Crystal  Space group  System  Functional  Remark  Result  observed
Mg2NiCu3  R-3m  (01-12) surface, ending in half a plane of Cu over Mg  r2SCAN  -  E_vac − EF 4.0 eV  -
P4/mmm TiAl(110) on I4/m CsAgO(110)  -  -  r2SCAN+rVV10  this method failed a lab check: work of separation  separation work 1.94 J/m^2  -
Sr4ZnIn2  R-3m, no. 166  -  r2SCAN  -  DOS at the Fermi level 0.79 per eV per atom  -
Sb2OS2 (antimony oxysulfide)  P-1, no. 2  -  r2SCAN+rVV10  -  energy of exfoliation 23.8 meV/Å^2; per-atom exfoliation energy 99 meV atom⁻¹; single-layer ionization energy (IE) 5.56 eV; single-layer electron affinity 3.33 eV  -
tetragonal BaTe2(112)/cubic SrTe(100) stack  -  -  r2SCAN+rVV10  -  separation work 0.46 J/m^2; minimum distance across the interface d_min 3.18 Å; interfacial dipole 0.36 eV  -
La4Al2S  C2/m, no. 12  -  r2SCAN  -  net magnetization 0.052 T; spin polarization P at the Fermi energy 2 %  -
ZrGeF6  Cmme, no. 67  -  r2SCAN+rVV10  -  energy above the convex hull 43 meV atom⁻¹; atomisation energy per atom 5.27 eV atom⁻¹; ρ 4.36 g/cm^3  -
interface between Ag(111) and X2 oxyorthosilicate-type Y2SiO5(001)  -  -  r2SCAN+rVV10  this method failed a lab check: a work of adhesion's change between two substrates  ideal work of separation (W_sep) 0.73 J/m^2; metal–substrate work of adhesion Wa (not exceeding 2σ_metal) 0.73 J/m^2; equilibrium contact angle 114 °  -
scheelite-type sodium pertechnetate  I4_1/a, no. 88  electrons  r2SCAN with spin–orbit coupling  -  maximum S²σ/τ at 300 K 6.7 ×10¹⁰ W/(m K² s); maximum S²σ/τ at 600 K 14 ×10¹⁰ W/(m K² s); maximum S²σ/τ at 900 K 18 ×10¹⁰ W/(m K² s)  -
TiZr2Mo  Fm-3m, no. 225  -  PBEsol+DMFT  -  calculated band gap Eg 0.0 eV  -
ErP (erbium phosphide)  Fm-3m, no. 225  -  HSE06  4f levels left out  calculated band gap Eg 0.0 eV  -
SrAuGe2  Cmcm, no. 63  -  r2SCAN  -  average volume per atom 23 Å3/atom  -
hexagonal germanium dioxide  -  -  r2SCAN  -  incompressibility 41 GPa  bulk modulus 39.1 GPa (quartz structure, isothermal, neutron diffraction compression)
Sr4AsNTe  Cmcm, no. 63  holes  HSE06 with spin–orbit coupling  -  maximum S²σ/τ at 300 K 7.1 ×10¹⁰ W/(m K² s); maximum S²σ/τ at 600 K 21 ×10¹⁰ W/(m K² s); maximum S²σ/τ at 900 K 37 ×10¹⁰ W/(m K² s)  -
W3MoSe2S6  P3m1, no. 156  -  r2SCAN+rVV10 and r2SCAN  -  strongest IR peak position 379 cm^-1; band strength A of the most intense IR absorption 35.3 km/mol; total IR intensity 95.6 km/mol; ωLO,max 468 cm^-1  -
SrMg5Zn2  Immm, no. 71  -  r2SCAN  -  average Sr Bader charge 1.33 e; average Mg Bader charge 1.01 e; average Zn Bader charge -3.19 e  -
C16H16FNO3  P2_1, no. 4  -  HSE06  -  calculated band gap Eg 3.4 eV  -
K4Pa3NpN8  R-3m, no. 166  -  r2SCAN  -  atomisation energy per atom 5.39 eV atom⁻¹; ρ 7.02 g/cm^3; formation energy per atom including spin-orbit coupling -1.345 eV atom⁻¹  -
Ca2TeCl2  P-3m1, no. 164  -  RPA@r2SCAN  -  formation energy -2.4 eV atom⁻¹  -
tetragonal MoO2(100)/chalcopyrite AgAlTe2(103) stack, fit 2  -  -  r2SCAN+rVV10  -  minimum distance across the interface d_min 1.75 Å; interfacial dipole 0.669 eV  -
MgRh2S4  Fd-3m  -  r2SCAN  -  r2SCAN high-frequency relative permittivity 10.21  -
BaAg2Ta2O7  I4/mmm, no. 139  -  r2SCAN  -  energy above the convex hull 71 meV atom⁻¹; atomisation energy per atom 6.06 eV atom⁻¹; ρ 8.07 g/cm^3; formation energy per atom including spin-orbit coupling -2.425 eV atom⁻¹  -
La5Pt2Si2  Cmce, no. 64  -  r2SCAN  -  Vzz(Si) 3.07 ×10²¹ V/m²; silicon electric field gradient (EFG) asymmetry parameter 0.30  -
monoclinic arsenic telluride  -  holes  HSE06 with spin–orbit coupling  -  Seebeck coefficient α for a doping density of 1e+18/cm³ at 900 K -81 uV/K; Seebeck coefficient α for a doping density of 1e+19/cm³ at 900 K 340 uV/K; Seebeck coefficient α for a doping density of 1e+20/cm³ at 900 K 264 uV/K; Seebeck coefficient α for a doping density of 1e+21/cm³ at 900 K 118 uV/K  -